DFT results

At the r2SCAN + spin-orbit coupling level, MnAu8In2 (#71) shows a μ₀H_a of 1.8 T, a magnetic hardness parameter κ of 1.87, an upper limit of the energy product of 13 kJ/m³ and a spin-only saturation magnetization μ₀M_s of 0.25 T.